GeBiGaTe4, sheet by HSE06 → calculated lowest direct bandgap 0.743 eV
Ba3NbP3O (Pnma, #62) by r²SCAN+rVV10 → heat of formation -1.7 eV/atom
SrPdSb (P63/mmc, #194) by r²SCAN → density of states within about 0.2 eV of the Fermi energy 0.739 states/eV per atom, free-carrier plasma energy averaged over all directions 4.502 eV, Drude plasma frequency for light polarized in the basal plane 5.431 eV, unscreened plasma frequency along c 1.342 eV, ⟨ρλ⟩ (orientational average) 16.91 10⁻¹⁶ Ω m², ρλ perpendicular to the c-axis 12.53 10⁻¹⁶ Ω m²
ordered BeTe0.5S0.5 (I-42d, #122) by r²SCAN+rVV10 → net magnetic moment μ 0.0 μ_B/atom
HfH2Te (R3m, #160) by r²SCAN → one-dimensional r.m.s. amplitude of vibration of hafnium atoms at 298 K 0.068 angstrom, one-dimensional r.m.s. amplitude of vibration of hydrogen atoms at 298 K 0.150 angstrom, one-dimensional r.m.s. amplitude of vibration of tellurium atoms at 298 K 0.068 angstrom
KCuPuCl6 (P-1, #2) by r²SCAN+U+rVV10 → electronic density of states N(EF) with SO coupling 0.56 per eV per atom
ordered ScHf0.5Zr0.5P2 (P2/m, #10) by r²SCAN → avg. Im ε_inter for λ from 800 to 2500 nm 7.1
As2TeSe2 (R3m, #160), electron transport by r²SCAN + SOC (remark: The undoped crystal's own electrons and holes change the coefficient by 10 μV/K or more up to 10¹⁸ per cm³ at 600 K and up to 10¹⁹ at 900 K, and the second set's often at heavier doping and lower temperature too. Those values hang on the gap, and on giving electrons and holes the same relaxation time. r2SCAN usually makes a gap too narrow. HSE06 gives these bands a gap of 0.69 eV) → S (300 K, doping 1e+18 cm⁻³) -363 μV/K, S (300 K, doping 1e+19 cm⁻³) -208 μV/K, S (300 K, doping 1e+20 cm⁻³) -97 μV/K, S (300 K, doping 1e+21 cm⁻³) -49 μV/K
CaGa2Se4 (calcium selenogallate) (I422, #97), Gd-on-Ca substitution by r²SCAN+rVV10 with HSE06 band edges (remark: further charges may be stable; 4f levels left out) → (+/-) defect level above the top of the valence band 2.54 eV, (+/-) defect level below the bottom of the conduction band 0.09 eV
a-Se-In-Si (19 at.% In and 17 at.% Si, balance Se) by r²SCAN+rVV10 (remark: a learned potential made the glass; this method failed its lab check; its conductivities tend to be low) → AF thermal conductivity at 100 K 0.139 W/(m K), AF thermal conductivity at 150 K 0.151 W/(m K), AF thermal conductivity at 200 K 0.156 W/(m K), AF thermal conductivity at 250 K 0.160 W/(m K), AF thermal conductivity at 400 K 0.163 W/(m K), AF thermal conductivity at 500 K 0.164 W/(m K)
CoNi2Cu2 (P-3m1) by r²SCAN → spectral reflectance R(λ) at 450 nm 61 %, spectral reflectance R(λ) at 550 nm 65 %, spectral reflectance R(λ) at 633 nm 68 %, spectral reflectance R(λ) at 650 nm 69 %
trigonal aluminum phosphate (10-10) deposited on orthorhombic zinc silicon nitride (010) by r²SCAN+rVV10 with HSE06 band edges → band offset VBM(AlPO4) − VBM(ZnSiN2) -3.62 eV, band offset CBM(AlPO4) − CBM(ZnSiN2) -0.654 eV
Pb7ZnZr8O24 (P1, #1) by B3LYP → ρ_calc 7.35 g/cc
Ta5Ge3 (I4/mcm, #140) by r²SCAN → ω_max 293 1/cm, average phonon frequency ⟨ω⟩ 160 1/cm, Debye temperature from the mean phonon frequency 307 K, widest phononic band gap 0 1/cm, phonon zero-point energy EZP 29.8 meV atom⁻¹, constant-volume specific heat capacity at 298 K 0.168 kJ/(kg K)
Pd5Pt2Au5 (C2/m, #12) by r²SCAN → interband ε2 at 0.5 eV 72, interband ε2 at 0.75 eV 53, interband ε2 at 1 eV 38, interband ε2 at 1.25 eV 29, interband ε2 at 1.5 eV 24, interband ε2 at 2 eV 17
CsLiNpS3 (Cmcm) by r²SCAN+rVV10 → V/N 27 A^3/atom